## TiNbN (P4/nmm)
HSE06 results
remark: without LO-TO splitting
maximum zone-center phonon frequency (no LO-TO splitting): 636 cm-1

## Si3Ge2Sn (I-4m2), -3.6% uniaxial strain along [001]
r2SCAN results
remark: without LO-TO splitting
maximum zone-center phonon frequency (no LO-TO splitting): 465 cm-1

## Sn2CaSrO6 (Pmn2_1)
r2SCAN results
remark: without LO-TO splitting
maximum zone-center phonon frequency (no LO-TO splitting): 737 cm-1

## SrRaBr4 (R-3m), +3% biaxial strain in the (0001) plane, other dimensions held
r2SCAN results
remark: without LO-TO splitting
maximum zone-center phonon frequency (no LO-TO splitting): 109 cm-1

## Ga4Mg (I4/m)
PBEsol results
remark: without LO-TO splitting
maximum zone-center phonon frequency (no LO-TO splitting): 219 cm-1

## PbAuAs (P3m1)
PBEsol results
remark: without LO-TO splitting
maximum zone-center phonon frequency (no LO-TO splitting): 175 cm-1

## TlF (P4/nmm), at 0.5 GPa
r2SCAN+rVV10 results
remark: without LO-TO splitting
maximum zone-center phonon frequency (no LO-TO splitting): 233 cm-1

## ZrTiSnS6 (P3m1), -1% uniaxial strain along [11-20]
HSE06+D3(BJ) results
remark: without LO-TO splitting
maximum zone-center phonon frequency (no LO-TO splitting): 396 cm-1